First-principles data

[r2SCAN] hexagonal CuSnTm [P63/mmc]: width of hyperbolic range = 0.21 eV, mean interband ε2 from 800 to 2500 nm = 30
[r2SCAN] hexagonal B4HfMg [P6/mmm]: width of hyperbolic range = 0.00 eV, mean interband ε2 from 800 to 2500 nm = 9.3
[r2SCAN] tetragonal ordered Nb2W0.5Mo2.5 [P4/mmm]: width of hyperbolic range = 0.00 eV, mean interband ε2 from 800 to 2500 nm = 34
[r2SCAN] tetragonal AgLa2Rh3Sn4 [P-4m2]: width of hyperbolic range = 0.00 eV, mean interband ε2 from 800 to 2500 nm = 32
[r2SCAN] orthorhombic Ca3Pd4Y3 [Amm2]: width of hyperbolic range = 0.00 eV, mean interband ε2 from 800 to 2500 nm = 41
[r2SCAN] rhombohedral GaIr2PdSc4 [R-3m]: width of hyperbolic range = 0.00 eV, mean interband ε2 from 800 to 2500 nm = 32
[r2SCAN] tetragonal GaIn4Mg4 [I4/mmm]: width of hyperbolic range = 0.00 eV, mean interband ε2 from 800 to 2500 nm = 73
[r2SCAN] tetragonal BiIn7 [I4/mmm]: width of hyperbolic range = 0.00 eV, mean interband ε2 from 800 to 2500 nm = 80
[r2SCAN] tetragonal Nb4PdTa4 [I4/mmm]: width of hyperbolic range = 0.00 eV, mean interband ε2 from 800 to 2500 nm = 60
[r2SCAN] tetragonal ordered Mg0.5Zn0.5Ag [P4/mmm]: width of hyperbolic range = 0.00 eV, mean interband ε2 from 800 to 2500 nm = 9.7
[r2SCAN] SrCaPt8B2 [P6/mmm]: width of hyperbolic range = 0.00 eV, mean interband ε2 from 800 to 2500 nm = 36
[r2SCAN] LaMg11Ag [C2/m]: width of hyperbolic range = 0.00 eV, mean interband ε2 from 800 to 2500 nm = 58
[r2SCAN] tetragonal CaPd5Sn [P4/mmm]: width of hyperbolic range = 0.00 eV, mean interband ε2 from 800 to 2500 nm = 23
[r2SCAN+rVV10] tetragonal Ca4Pd3Sb8 [P-4m2]: width of hyperbolic range = 0.00 eV, mean interband ε2 from 800 to 2500 nm = 38
[r2SCAN] tetragonal Al2LaMg9 [I41/amd]: width of hyperbolic range = 0.00 eV, mean interband ε2 from 800 to 2500 nm = 66
[r2SCAN] rhombohedral Ca2LiRh3 [R-3m]: width of hyperbolic range = 0.10 eV, mean interband ε2 from 800 to 2500 nm = 31
[r2SCAN] hexagonal Co3Mo4 [P6/mmm]: width of hyperbolic range = 0.00 eV, mean interband ε2 from 800 to 2500 nm = 81
[r2SCAN] tetragonal In5RhYb [P4/mmm]: width of hyperbolic range = 0.00 eV, mean interband ε2 from 800 to 2500 nm = 38
[r2SCAN] LaZr2Zn [P4mm]: width of hyperbolic range = 0.00 eV, mean interband ε2 from 800 to 2500 nm = 53
[r2SCAN] monoclinic In2Ir2Sr [P21/m]: width of hyperbolic range = 0.00 eV, mean interband ε2 from 800 to 2500 nm = 37
[r2SCAN] Ni2In-type FeGeMn [P63/mmc]: width of hyperbolic range = 0.00 eV, mean interband ε2 from 800 to 2500 nm = 26
[r2SCAN] TaPd5Cu2 [I4/mmm]: width of hyperbolic range = 0.00 eV, mean interband ε2 from 800 to 2500 nm = 35
[r2SCAN] Y2IrPdGa4 [Amm2]: width of hyperbolic range = 0.00 eV, mean interband ε2 from 800 to 2500 nm = 25
[r2SCAN] orthorhombic Ca3Cu2Pd3 [Cmcm]: width of hyperbolic range = 0.00 eV, mean interband ε2 from 800 to 2500 nm = 29
[r2SCAN] BaCa2LaNi [P4/mmm]: width of hyperbolic range = 0.00 eV, mean interband ε2 from 800 to 2500 nm = 27
[r2SCAN] monoclinic Ca4Rh2Zn3 [C2/m]: width of hyperbolic range = 0.00 eV, mean interband ε2 from 800 to 2500 nm = 33
[r2SCAN] tetragonal Au3Nb2 [I4/mmm]: width of hyperbolic range = 0.00 eV, mean interband ε2 from 800 to 2500 nm = 39
[r2SCAN] monoclinic Ca2GaIr2Mg3 [Cm]: width of hyperbolic range = 0.00 eV, mean interband ε2 from 800 to 2500 nm = 38
[r2SCAN] trigonal Ca3Mg4Sr2 [P-3m1]: width of hyperbolic range = 0.00 eV, mean interband ε2 from 800 to 2500 nm = 22
[r2SCAN] tetragonal CuMg3Sc4 [P4/mmm]: width of hyperbolic range = 0.00 eV, mean interband ε2 from 800 to 2500 nm = 35
[r2SCAN] rhombohedral Ag4LaMgZn2 [R-3m]: width of hyperbolic range = 0.00 eV, mean interband ε2 from 800 to 2500 nm = 48
[r2SCAN] orthorhombic NaTl (sodium thallide) [Cmcm]: width of hyperbolic range = 0.00 eV, mean interband ε2 from 800 to 2500 nm = 35